Mg₅Ag₆Ge (Immm) | DFT-r2SCAN | Ag 4d electron count per atom (filled states) 9.9 | barycentre of the filled part of the Ag 4d band referenced to the Fermi energy -5.51 eV | Ge 4s electron count per atom (filled states) 1.8 | barycentre of the filled part of the Ge 4s band referenced to the Fermi energy -8.45 eV | Ge 4p electron count per atom (filled states) 3.6 | barycentre of the filled part of the Ge 4p band referenced to the Fermi energy -3.34 eV
Ba4RhI3 (P2/c) | r2SCAN+rVV10 | Ba 5p electron count per atom (filled states) 6.0 | barycentre of the filled part of the Ba 5p band referenced to the Fermi energy -14.72 eV | Rh 4d electron count per atom (filled states) 9.0 | barycentre of the filled part of the Rh 4d band referenced to the Fermi energy -2.14 eV | I 5p electron count per atom (filled states) 5.7 | barycentre of the filled part of the I 5p band referenced to the Fermi energy -5.37 eV
LaCoSeO₆ (P312) | r2SCAN+U | Se 4p electron count per atom (filled states) 1.4 | centroid of the occupied Se 4p PDOS (E_VBM = 0) -6.66 eV | O 2p electron count per atom (filled states) 4.8 | centroid of the occupied O 2p PDOS (E_VBM = 0) -3.01 eV
La₂Ag₃Sn₆ (Cmcm) | DFT-r2SCAN | La 5d electron count per atom (filled states) 2.3 | barycentre of the filled part of the La 5d band referenced to the Fermi energy -2.14 eV | La 4f electron count per atom (filled states) 0.1 | barycentre of the filled part of the La 4f band referenced to the Fermi energy -1.44 eV | Ag 4d electron count per atom (filled states) 9.8 | barycentre of the filled part of the Ag 4d band referenced to the Fermi energy -5.14 eV
Pd₇Pt₂Bi₂ (Imm2) | DFT-r2SCAN | Pd 4d electron count per atom (filled states) 9.3 | barycentre of the filled part of the Pd 4d band referenced to the Fermi energy -2.66 eV | Pt 5d electron count per atom (filled states) 9.0 | barycentre of the filled part of the Pt 5d band referenced to the Fermi energy -2.84 eV | Bi 6s electron count per atom (filled states) 1.7 | barycentre of the filled part of the Bi 6s band referenced to the Fermi energy -11.41 eV
DyPdSb (P6₃mc) | DFT-r2SCAN | Dy 5d electron count per atom (filled states) 2.1 | barycentre of the filled part of the Dy 5d band referenced to the Fermi energy -3.28 eV | Pd 4d electron count per atom (filled states) 9.3 | barycentre of the filled part of the Pd 4d band referenced to the Fermi energy -3.88 eV | Sb 5s electron count per atom (filled states) 1.5 | barycentre of the filled part of the Sb 5s band referenced to the Fermi energy -10.60 eV
Pt₂ZrGe (Cmcm) | DFT-r2SCAN | Pt 5d electron count per atom (filled states) 8.9 | barycentre of the filled part of the Pt 5d band referenced to the Fermi energy -4.17 eV | Zr 4d electron count per atom (filled states) 2.9 | barycentre of the filled part of the Zr 4d band referenced to the Fermi energy -3.14 eV | Ge 4s electron count per atom (filled states) 1.4 | barycentre of the filled part of the Ge 4s band referenced to the Fermi energy -10.12 eV
BaSr₃Ir (Cmcm) | r2SCAN+rVV10 | Ba 5p electron count per atom (filled states) 6.0 | barycentre of the filled part of the Ba 5p band referenced to the Fermi energy -14.16 eV | Ir 5d electron count per atom (filled states) 8.9 | barycentre of the filled part of the Ir 5d band referenced to the Fermi energy -1.79 eV
TaSe5 (Cmcm) | r2SCAN+rVV10 | Ta 5d electron count per atom (filled states) 3.9 | Se 4p electron count per atom (filled states) 4.2 | barycentre of the filled part of the Se 4p band referenced to the Fermi energy -4.20 eV
K₃Ge(OH)S₃·H₂O (P1̄) | DFT-r2SCAN | K 3p electron count per atom (filled states) 6.0 | centroid of the occupied K 3p PDOS (E_VBM = 0) -12.75 eV | Ge 4s electron count per atom (filled states) 1.0 | centroid of the occupied Ge 4s PDOS (E_VBM = 0) -9.16 eV | Ge 4p electron count per atom (filled states) 1.9 | centroid of the occupied Ge 4p PDOS (E_VBM = 0) -5.27 eV
Sr₂Ca₆IrAg (Fm3̄m) | DFT-r2SCAN | Ir 5d electron count per atom (filled states) 9.0 | barycentre of the filled part of the Ir 5d band referenced to the Fermi energy -2.07 eV | Ag 4d electron count per atom (filled states) 9.9 | barycentre of the filled part of the Ag 4d band referenced to the Fermi energy -5.24 eV
Cs₄Re₆S₁₃ (C2/c) | r2SCAN+rVV10 | Cs 5p electron count per atom (filled states) 6.0 | centroid of the occupied Cs 5p PDOS (E_VBM = 0) -8.63 eV | Re 5d electron count per atom (filled states) 5.5 | centroid of the occupied Re 5d PDOS (E_VBM = 0) -3.52 eV | S 3p electron count per atom (filled states) 4.6 | centroid of the occupied S 3p PDOS (E_VBM = 0) -3.38 eV
Ga₅As₃S₃ (Pmm2) | DFT-r2SCAN | Ga 4s electron count per atom (filled states) 1.0 | centroid of the occupied Ga 4s PDOS (E_VBM = 0) -7.34 eV | Ga 4p electron count per atom (filled states) 1.8 | As 4s electron count per atom (filled states) 1.4 | centroid of the occupied As 4s PDOS (E_VBM = 0) -11.04 eV | As 4p electron count per atom (filled states) 3.7
Y₂TiRh₄Ge₃ (P4̄m2) | DFT-r2SCAN | Y 4d electron count per atom (filled states) 1.9 | barycentre of the filled part of the Y 4d band referenced to the Fermi energy -2.57 eV | Ti 3d electron count per atom (filled states) 2.8 | barycentre of the filled part of the Ti 3d band referenced to the Fermi energy -2.16 eV | Rh 4d electron count per atom (filled states) 8.4 | barycentre of the filled part of the Rh 4d band referenced to the Fermi energy -2.97 eV
CuMgInTe₃ (Cm) | r2SCAN+rVV10 | Cu 3d electron count per atom (filled states) 9.9 | centroid of the occupied Cu 3d PDOS (E_VBM = 0) -1.92 eV | In 5s electron count per atom (filled states) 1.1 | centroid of the occupied In 5s PDOS (E_VBM = 0) -6.46 eV | In 5p electron count per atom (filled states) 1.7 | Te 5s electron count per atom (filled states) 1.8
TaNb5Ru6 (Cmmm) | DFT-r2SCAN | Ta 5d electron count per atom (filled states) 3.7 | barycentre of the filled part of the Ta 5d band referenced to the Fermi energy -3.70 eV | Nb 4d electron count per atom (filled states) 4.1 | barycentre of the filled part of the Nb 4d band referenced to the Fermi energy -3.01 eV | Ru 4d electron count per atom (filled states) 7.3 | barycentre of the filled part of the Ru 4d band referenced to the Fermi energy -3.16 eV